Simulation summary

Within r²SCAN+D3(BJ), C2HCl5 (space group Pnma) is found to have a volume of the conventional unit cell (32 atoms) of 677.7 Å³.

Within r²SCAN, NaCaLaF6 (space group P3) is found to have a volume of the conventional unit cell of 119.3 Å³ and a number of atoms in the cell of 9.

Cu2V2O7 (space group No. 15) was studied in r²SCAN, where its volume of the conventional unit cell equals 532.0 Å³ and its number of formula units Z equals 4.

Within PET-OMAD-S (machine-learned potential), MgYGa (space group No. 189) is found to have a volume of the conventional unit cell of 197.2 Å³ and a number of atoms in the cell of 9.

Na2Cu3Ge4O12 (space group No. 2) was studied in r²SCAN, where its volume of the conventional unit cell equals 257.0 Å³ and its number of formula units Z equals 1.

Within PBEsol, TaCo3 (space group No. 194) is found to have a volume of the conventional unit cell of 92.39 Å³ and a number of formula units Z of 2.

Within r²SCAN, MoZr2N (space group No. 12) is found to have a volume of the conventional unit cell (8 atoms) of 133.9 Å³ and a volume per atom of 16.74 Å³.

Within PET-OMat-S (machine-learned potential), LaNiSnH2 (space group No. 194) is found to have a volume of the conventional unit cell of 148.0 Å³ and a number of atoms in the cell of 10.

Within r²SCAN+D4, ZrNb2 (space group No. 227) is found to have a volume of the conventional unit cell (24 atoms) of 481.2 Å³.

D022 NbPd3 was studied in HSE06, where its volume of the conventional unit cell equals 121.0 Å³, its number of formula units Z equals 2 and its volume per atom equals 15.12 Å³.

Within r²SCAN, Li2Ca3Pr3Zn4 (space group P4/mmm) is found to have a volume of the conventional unit cell of 325.0 Å³, a number of formula units Z of 1 and a volume per atom of 27.08 Å³.

Within PET-OMAD-S (machine-learned potential), HfVB2 (space group Pmn21) is found to have a volume of the conventional unit cell of 86.14 Å³, a number of atoms in the cell of 8 and a volume per atom of 10.77 Å³.